dilithium cyanamide (I4/mmm)
functional: HSE06, on r2SCAN's cells
HSE06 band gap pressure coefficient: 29 meV per GPa
dE_g/d(ln V) (HSE06): -1.46 eV